PW91 run on IrMo (P-6m2, hexagonal) finished: unit-cell volume = 30.20 Å³, number of atoms in the cell = 2
GGA-PBEsol run on Sn3Ge3P8 (P-6) finished: unit-cell volume = 359.4 Å³, number of formula units Z = 1
r²SCAN run on PbSe2 (Pa-3, cubic) finished: unit-cell volume (Z = 4) = 377.6 Å³
r²SCAN run on Cs3NiO2 (P42/mnm) finished: unit-cell volume = 333.0 Å³, number of formula units Z = 2, volume per atom = 27.75 Å³
SevenNet-0 (machine-learned potential) run on SnAu2Ag (F-43m, cubic) finished: unit-cell volume = 316.4 Å³, number of atoms in the cell = 16
GGA-PBE run on alpha-LiIO3 finished: unit-cell volume (10 atoms) = 139.4 Å³
r2SCAN+U+rVV10 run on YCoSbO6 (P-1) finished: unit-cell volume = 396.0 Å³, number of atoms in the cell = 36
OFR2 run on BiNiAu6 (P4/mmm, tetragonal) finished: unit-cell volume = 142.3 Å³, number of formula units Z = 1, volume per atom = 17.79 Å³
PET-OMat-S (machine-learned potential) run on Zn8SeTe7 (P3m1, trigonal) finished: unit-cell volume = 461.1 Å³, number of formula units Z = 1
r2SCAN+rVV10 run on LaAl3Te6 (I422) finished: unit-cell volume (40 atoms) = 1321 Å³
MS2 run on cubic BaTiO3 (Pm-3m) finished: unit-cell volume = 63.69 Å³, number of formula units Z = 1, volume per atom = 12.74 Å³
r²SCAN run on ZnFeKP2 (Cccm, orthorhombic) finished: unit-cell volume = 414.2 Å³, number of atoms in the cell = 20
DFT-LDA run on AlNiMo3Nb3 (Pmm2, orthorhombic) finished: unit-cell volume = 121.1 Å³, number of atoms in the cell = 8
vdW-DF2 run on Pb4Pd3 (R-3m, rhombohedral) finished: unit-cell volume (hexagonal axes, 21 atoms) = 577.2 Å³
r²SCAN run on MgSiF6 (R-3, rhombohedral) finished: unit-cell volume (hexagonal axes, 24 atoms) = 269.3 Å³
r²SCAN run on BaSe (P63mc) finished: unit-cell volume = 345.9 Å³, number of formula units Z = 4
r²SCAN run on Be6BC2 (Immm, orthorhombic) finished: unit-cell volume = 128.0 Å³, number of atoms in the cell = 18
r²SCAN run on Pb4Mo3Y2 (Immm, orthorhombic) finished: unit-cell volume = 877.7 Å³, number of formula units Z = 4
HSE03 run on SnRu4Nb3 (R-3m, rhombohedral) finished: unit-cell volume (hexagonal axes, Z = 3) = 375.7 Å³
HSE run on ScLaS2 (P4/mmm, tetragonal) finished: unit-cell volume = 87.64 Å³, number of formula units Z = 1
HSE run on Ti3Ru2Ir (P4/mmm) finished: unit-cell volume (6 atoms) = 86.30 Å³
PET-MAD-S 1.6 (machine-learned potential) run on Sr2SeS2 (C2/m, monoclinic) finished: unit-cell volume (10 atoms) = 273.3 Å³
r2SCAN+D3(BJ) run on C18F12 (C2/c, monoclinic) finished: unit-cell volume = 1420 Å³, number of atoms in the cell = 120
MS-PBEl run on Cs2NaScH6 (Fm-3m) finished: unit-cell volume (40 atoms) = 774.2 Å³